DFT results

compound, space group, system, functional, remark, result
K2GeSe3, "P-1, No. 2", Sb replacing Ge (Sb_Ge), hybrid DFT (HSE06), -, (+/0) defect level above the top of the valence band 1.29 eV; donor ionization energy (+/0) 1.37 eV; acceptor ionization energy (0/-) 1.55 eV; (0/-) defect level below the bottom of the conduction band 1.11 eV
wurtzite AlN, P63mc, Mg on Al's site next to S on N's site, hybrid DFT (HSE06), at or just beyond a band edge in HSE06, acceptor ionization energy (0/-) 5.71 eV; (0/-) defect level below the bottom of the conduction band -0.11 eV